DFT results

## amorphous Si59Al26Mg15 oxide
r2SCAN+rVV10 results
remark: a learned potential made the glass
density: 2.579 g/cm^3
Young's modulus E: 85.622 GPa
⟨CN_cation⟩: 4.188
average bond length: 1.737 Å
ΔE_form: -3.002 eV per atom

## Ni4Ir (I4/m), (1 2 1) facet
r²SCAN results
specific surface energy: 2.13 J/m2

## Mg2CrO4 (Fd-3m)
r²SCAN results
magnetization M: 0.00 μB per atom

## CaCu2In4 (Pnma)
r²SCAN results
Cu 3d orbital occupancy per atom: 9.7
centroid of the occupied Cu 3d PDOS (E_F = 0): -3.26 eV
In 5s orbital occupancy per atom: 1.2
centroid of the occupied In 5s PDOS (E_F = 0): -5.54 eV
In 5p orbital occupancy per atom: 2.3
centroid of the occupied In 5p PDOS (E_F = 0): -3.00 eV

## wurtzite-derived Zn2SbN3 (Cmc21)
HSE06+D3 results
magnetization M: 0.00 μB per atom

## CuHg2GaTe2S2 (C2)
optPBE-vdW results
E_form: -0.27 eV per atom

## Zr4PdAu (Cmmm)
AM05 results
remark: doubtful: it includes the strain energy of another functional's geometry
E_form: -0.44 eV per atom

## Ta5W (P4/mmm)
r²SCAN results
Ta 5d orbital occupancy per atom: 4.0
centroid of the occupied Ta 5d PDOS (E_F = 0): -1.80 eV
W 5d orbital occupancy per atom: 5.0
centroid of the occupied W 5d PDOS (E_F = 0): -2.00 eV

## Ti5Ru3 (P4/mmm)
r²SCAN results
intraband plasma frequency: 3.88 eV
rms band velocity at the Fermi level: 3.67 ×10⁵ m/s
electrical resistivity times electron MFP: 12.9 ×10⁻¹⁶ Ω m²
ħω_p,min: 2.00 eV
ħω_p (max): 4.54 eV
ρ_0λ along the best axis: 9.43 ×10⁻¹⁶ Ω m²

## Sb2O3 (Pccn)
r²SCAN results
avg. Bader charge (Sb): 1.94 e
avg. Bader charge (O): -1.30 e

## LiZnIn3Bi4 (P3m1), (11-20) facet
r2SCAN+rVV10 results
specific surface energy: 0.42 J/m2

## Mg4HgS5 (R3m), Hg-on-S antisite, site 3a: 0 0 0.95
r2SCAN with HSE06 band edges results
remark: further charges may be stable
ZPL energy for electron capture by the +1 charge state: 1.37 eV
lattice relaxation energy for electron capture by the +1 charge state: 0.58 eV
mean phonon energy ħω for electron capture at q = +1: 23 meV
classical electron capture barrier ΔE_b (initial charge +1): 0.27 eV
emission maximum assuming radiative electron capture by a center of charge +1: 0.79 eV
emission FWHM at 300 K for electron capture in charge state +1: 0.42 eV